formula; symmetry; theory; conventional cell volume [Å³]; number of formula units Z
Be₃MnTe₄; I4̄2m; r2SCAN+rVV10; 391.4; 2